Simulation summary

With PBEsol+DMFT, we obtain for HfNb4CN4 in R3m an electronic specific-heat coefficient γ of 9.75 mJ/(mol K²).

Calculations on HfZrCuZn in F-43m with r²SCAN yield a formation energy relative to the convex hull of 89 meV per atom, a cohesive energy of the solid of 4.52 eV per atom, a density of states at the Fermi level of 0.80 per eV per atom, a bare electronic specific heat coefficient γ of 7.52 mJ/(mol K²), a ρ of 9.40 g/cm³ and an E_form (SOC) of -0.161 eV per atom.